{"compound": "hexagonal Ba3SbBO3", "space_group": "P6_3/mmc", "system": "temperature: 900, bands: hse06, carriers: holes, doping: 19", "method": "r2SCAN's bands fitted to HSE06's (without spin-orbit coupling)", "Eg (HSE06) of the input bands [eV]": 2.35}